Compound  Space group  Method  Result
Zn2Ge  Fm-3m  GGA-PBEsol  volume of the conventional unit cell (Z = 4) 209.8 Å³
ZnP4 (zinc phosphide)  #92  r²SCAN  volume of the conventional unit cell (Z = 4) 366.4 Å³; volume per atom 18.32 Å³
Fr4ZnP2 (francium zinc phosphide)  #166  optB86b-vdW  volume of the conventional unit cell (hexagonal axes) 911.6 Å³; number of formula units Z 3
intermetallic NbNi  #123  r²SCAN  volume of the conventional unit cell (Z = 1) 28.07 Å³; volume per atom 14.03 Å³